Q: What does r2SCAN meta-GGA give for TaCoRuRh (space group Pmmm)?
A: The formation energy from the elements is -0.33 eV atom⁻¹.

Q: What does r2SCAN shifted to the HSE06 gap give for K₂CeUN₄ (space group P2/m, monoclinic)?
A: The RI at 589 nm (close to the ab-plane normal) is 2.17, the refractive index along the b axis at 589 nm is 2.69 and the index of refraction at 4° to the a-axis for a wavelength of 589 nm is 2.80.